| formula | space group | theory | remark | net magnetic moment [μB/formula unit] |
|---|---|---|---|---|
| CoCu2In2 | P3m1 | WC | another spin order may be lower | 0.75 |
| Sr2RuNbO6 | P4/mmm | DFT-PBEsol | doubtful | 0.72 |
| Ta2MnPt9 | P4/mmm | DFT-PBEsol | other calculations of this phase find no net moment | 4.94 |
| Tl5V3Cl12 | P-62m | r2SCAN+U+rVV10 | - | 8.0 |
| Y8Fe2As9 | C2/m | DFT-r2SCAN | - | 0.00 |
| CaZn5 | P6/mmm | DFT-r2SCAN | - | 0.00 |
| NaTi2BrCl8 | P21/m | r2SCAN+U+rVV10 | - | 0.00 |
| MnOs3 | P63/mmc | DFT-r2SCAN | - | 1.1 |
| C18H19F2FeN6O3S2 | Cc | LDA+U | another spin order may be lower | 5.00 |
| LaRu2BiO6 | R32 | WC | another spin order may be lower | 1.88 |
| Ti5VN6 | C2/m | DFT-r2SCAN | - | 0.00 |
| ZrTiCl5F | I4mm | DFT-r2SCAN | not the ground state | 2.0 |
| NaVS2 | P-3m1 | DFT-HSE06 | another spin order may be lower | 2.0 |
| MgPd4InAl | P4/mmm | DFT-r2SCAN | - | 0.00 |
| Li2Ni12P7 | P-6 | DFT-r2SCAN | - | 0.00 |
| Co2Al2SiGe | Imma | DFT-PBEsol | another spin order may be lower | 0.70 |
| PbHfF6 | Cmme | DFT-r2SCAN | - | 0.00 |
| VW2NbS8 | P3m1 | DFT-PBE | another spin order may be lower | 0.69 |
| Cs2ScGaF6 | Pm | DFT-r2SCAN | - | 0.00 |
| TiVS2Se2 | P-3m1 | rVV10 | another spin order may be lower | 0.80 |
| SrLa5Zn4 | P4/mmm | DFT-r2SCAN | - | 0.13 |
| PrY11In12S36 | Pm | HSE06+D3 | 4f moments left out | 0.00 |
| FeSn2 | Fmmm | rSCAN | - | 0.00 |
| perovskite potassium nickel trifluoride | - | DFT-PBE | - | 0.00 |
| LiCa3OsO6 | R-3c | PBE0 | in its own antiferromagnetic order | 0.00 |
| InMnGaF6 | P312 | DFT-PBEsol | - | 5.00 |
| Np(PO4)Cl | C2/m | DFT-r2SCAN | - | 0.00 |
| Rb2PtC2 | P-3m1 | DFT-PBE | - | 0.00 |
| CoPd2Ni4 | R3m | DFT-r2SCAN | another spin order may be lower | 5.88 |
| Cu16Zn8Sn7WS32 | I-4 | DFT-r2SCAN | the magnetic order is undecided | 2.00 |
| LiRaVF6 | C2 | r2SCAN+U | - | 2.00 |
| Eu3Rh8C6 | Fmmm | PBE+U | another spin order may be lower | 21.06 |